DFT results

Hf4IrBi2 [I4/mcm, tetragonal] by r²SCAN -> L* 75, CIE 1976 a* coordinate -1, CIELAB b* 5, CIELAB chroma 5
Ta4WC4 [I4/m] by r²SCAN -> net magnetic moment μ 0.00 Bohr magnetons per atom